CaLaPd2Ga2 (P-3m1, trigonal) | r2SCAN | formation enthalpy: -0.79 eV per atom
C13H16N4O5 (Cc, monoclinic) | r2SCAN+rVV10 | formation enthalpy: -0.36 eV per atom
Al4NP3 (P3m1, trigonal) | LDA | formation enthalpy: -0.64 eV per atom
Ag2PbPuCl8 (P-1, triclinic) | r2SCAN+U | formation enthalpy: -1.38 eV per atom
Gd2B3C2 (Cmmm, orthorhombic) | r2SCAN | formation enthalpy: -0.58 eV per atom
LaCo3Ni2 (P6/mmm) | r2SCAN | formation enthalpy: -0.04 eV per atom
Mn2CoB2 (P4/mbm, tetragonal) | r2SCAN | formation enthalpy: -0.40 eV per atom
Zr4Ni2Al5 (P2/m) | r2SCAN | formation enthalpy: -0.49 eV per atom
HfZr2Pt9 (P4/mmm) | r2SCAN | formation enthalpy: -1.12 eV per atom
Zr2N2Se (P63/mmc) | HSE06 | formation enthalpy: -1.80 eV per atom
Cd3SnTe4 (R-3m, rhombohedral) | r2SCAN | formation enthalpy: -0.38 eV per atom
Nb4Te17I4 (C2/c, monoclinic) | r2SCAN+rVV10 | formation enthalpy: -0.36 eV per atom
Sc2Ge2N4Se (Amm2, orthorhombic) | r2SCAN+rVV10 | formation enthalpy: -1.03 eV per atom
Ti6GaSi (Pm-3) | PET-OMat-S (machine-learned potential) | formation enthalpy: -0.38 eV per atom
ZrCrRuAl (F-43m) | r2SCAN | formation enthalpy: -0.55 eV per atom
Hf5ZrS3 (R3, rhombohedral) | HSE06 | formation enthalpy: -1.15 eV per atom
Nb3SICl6 (P3m1) | r2SCAN+rVV10 | formation enthalpy: -1.52 eV per atom
pyrochlore Sn2Ta2O7 | PBE+D3 | formation enthalpy: -2.24 eV per atom
PtTa2Te5Se (Cm, monoclinic) | PET-OMat-S (machine-learned potential) (remark: doubtful: it includes the strain energy of another functional's geometry) | formation enthalpy: -0.37 eV per atom
DyInI3Br (P2_1/c, monoclinic) | r2SCAN+rVV10 | formation enthalpy: -1.32 eV per atom
ZrSi3C4 (Amm2, orthorhombic) | HSE06 (remark: doubtful: it includes the strain energy of another functional's geometry) | formation enthalpy: -0.04 eV per atom
InGa3Sb3As (Pmm2, orthorhombic) | r2SCAN | formation enthalpy: -0.25 eV per atom
Tl2CdSnTe4 (I-42m, tetragonal) | HSE06 | formation enthalpy: -0.27 eV per atom
ScInN2 (R3m, rhombohedral) | LDA (remark: doubtful: it includes the strain energy of another functional's geometry) | formation enthalpy: -1.09 eV per atom